Simulation summary

Q: What does r2SCAN give for tetragonal IrO2 (P42/mnm)?
A: The volume of the unit cell is 63.66 Å³ and the number of formula units Z is 2.

Task: estimate the r2SCAN result for monoclinic MoSmO4F (P21/c).
Answer: unit cell volume 412.4 Å³ and number of formula units Z 4